CdMgSc8Zr2 (I4/mmm, tetragonal); PET-OMat-S (machine-learned potential); lowest optical phonon frequency at Γ (imaginary shown as negative): 66.86 1/cm
Mg3S4Sn (P4/mmm, tetragonal); HSE06; lowest optical phonon frequency at Γ (imaginary shown as negative): 69.47 1/cm
Mg3ScY2 (P4/mmm, tetragonal); r2SCAN; lowest optical phonon frequency at Γ (imaginary shown as negative): 93.65 1/cm
Ag3Hg2 (C2/m, monoclinic), lattice fixed to that of Au2Ag3; PBEsol; lowest optical phonon frequency at Γ (imaginary shown as negative): 80.66 1/cm
PbSe (P2_1/m, monoclinic), under 1.5 GPa pressure; r2SCAN; lowest optical phonon frequency at Γ (imaginary shown as negative): 29.02 1/cm
Ni5AgIn9 (P31m); MACE-MPA-0 (machine-learned potential); lowest optical phonon frequency at Γ (imaginary shown as negative): 36.10 1/cm
B2BiKO6 (R-3, rhombohedral); r2SCAN; lowest optical phonon frequency at Γ (imaginary shown as negative): 111.2 1/cm; mean electronic dielectric constant ε∞: 3.462; mean long-wavelength refractive index: 1.861; double refraction (ne − no): -0.394
CsI3Zn (Cmc2_1, orthorhombic); r2SCAN; lowest optical phonon frequency at Γ (imaginary shown as negative): 17.43 1/cm; mean electronic dielectric constant ε∞: 3.378; mean long-wavelength refractive index: 1.838
AsSbScY (R3m, rhombohedral); HISS; lowest optical phonon frequency at Γ (imaginary shown as negative): 132.5 1/cm
HfIn6Sc4Ti (I4/mmm, tetragonal); PBEsol; lowest optical phonon frequency at Γ (imaginary shown as negative): 68.48 1/cm
Al2NiPt (P4/mmm, tetragonal), under uniaxial strain of +1.6% in the [001] direction; r2SCAN; lowest optical phonon frequency at Γ (imaginary shown as negative): 102.1 1/cm
beta-O2Se, (001) in-plane biaxial strain of -1.6%; r2SCAN+D3(BJ); lowest optical phonon frequency at Γ (imaginary shown as negative): 50.95 1/cm
BiCa2Rb2Sb (P4mm, tetragonal), under uniaxial strain of -3% in the [100] direction; r2SCAN; lowest optical phonon frequency at Γ (imaginary shown as negative): 46.67 1/cm; mean electronic dielectric constant ε∞: 5.716; mean long-wavelength refractive index: 2.391
NaNbS3 (Amm2, orthorhombic); PET-OMAD-S (machine-learned potential); lowest optical phonon frequency at Γ (imaginary shown as negative): -49.03 1/cm
K5P2Rb (P3m1, trigonal); r2SCAN; lowest optical phonon frequency at Γ (imaginary shown as negative): 51.10 1/cm
C6HfSi5 (R3, rhombohedral), (0001) in-plane biaxial strain of -3%; PBEsol; lowest optical phonon frequency at Γ (imaginary shown as negative): 131.3 1/cm; mean electronic dielectric constant ε∞: 8.812; mean long-wavelength refractive index: 2.969; double refraction (ne − no): 0.076
Cu2HgPbS4 (I-42m), -1% biaxial strain in the (001) plane; PBEsol; lowest optical phonon frequency at Γ (imaginary shown as negative): 47.60 1/cm
As3Ga7P3Sb (R3m, rhombohedral); MACE-MPA-0 (machine-learned potential); lowest optical phonon frequency at Γ (imaginary shown as negative): 33.00 1/cm
Ta4Ti (R-3m, rhombohedral), -3.6% equibiaxial strain in (0001), other strain components zero; r2SCAN; lowest optical phonon frequency at Γ (imaginary shown as negative): 104.9 1/cm
MgNbVO2F8 (Cm), +3.6% uniaxial strain along [100]; HSE06+D3(BJ); lowest optical phonon frequency at Γ (imaginary shown as negative): 52.69 1/cm
HfGeO4 (I41/a), -1.2% uniaxial strain along [100]; PBEsol; lowest optical phonon frequency at Γ (imaginary shown as negative): 139.4 1/cm; mean electronic dielectric constant ε∞: 4.746; mean long-wavelength refractive index: 2.179
SrHOBr (P63mc); PBEsol; lowest optical phonon frequency at Γ (imaginary shown as negative): 34.31 1/cm; mean electronic dielectric constant ε∞: 3.128; mean long-wavelength refractive index: 1.769; double refraction (ne − no): -0.010
MoTeS4 (P2/m), +1% biaxial strain in the (100) plane; rVV10 (remark: doubtful: it relaxed to a cell whose proportions differ from the given one's by over 8%); lowest optical phonon frequency at Γ (imaginary shown as negative): 76.07 1/cm
F6NaRu (R-3, rhombohedral); SevenNet-l3i5 (machine-learned potential) (remark: doubtful: it relaxed to a cell whose proportions differ from the given one's by over 8%); lowest optical phonon frequency at Γ (imaginary shown as negative): 41.10 1/cm
Mg2C3 (C2/m); HISS; lowest optical phonon frequency at Γ (imaginary shown as negative): 239.2 1/cm
Pb4CdS3Se2 (I4mm); MACE-MPA-0 (machine-learned potential); lowest optical phonon frequency at Γ (imaginary shown as negative): -30.27 1/cm
Sn2SSe (I41/amd), on the lattice of Pb2SSe; r2SCAN; lowest optical phonon frequency at Γ (imaginary shown as negative): -122.0 1/cm
CGeSi10 (P3m1, trigonal); MACE-MPA-0 (machine-learned potential); lowest optical phonon frequency at Γ (imaginary shown as negative): 58.47 1/cm
SnCl3Br (Pmn21); HSE06+D3(BJ); lowest optical phonon frequency at Γ (imaginary shown as negative): 28.14 1/cm
CdCuMg (P4/nmm, tetragonal); PET-MAD-S 1.6 (machine-learned potential); lowest optical phonon frequency at Γ (imaginary shown as negative): 68.70 1/cm
L12 MnNi3; PET-OMat-S (machine-learned potential); lowest optical phonon frequency at Γ (imaginary shown as negative): 211.1 1/cm
Al4GaP5 (I-4m2, tetragonal); GFN1-xTB (tight binding); lowest optical phonon frequency at Γ (imaginary shown as negative): 79.90 1/cm